Computed values

Crystal; Symmetry; Functional; Result
C6H7K2NO9S; No. 2; r²SCAN+rVV10; "elastic modulus c44 17.1 GPa; elastic modulus c55 2.2 GPa; elastic modulus c66 5.8 GPa; elastic modulus c14 -3.2 GPa; elastic modulus c15 0.4 GPa; elastic modulus c16 1.5 GPa"
MnFeB2; Amm2; r²SCAN; "elastic modulus c44 200 GPa; elastic modulus c55 195 GPa; elastic modulus c66 215 GPa"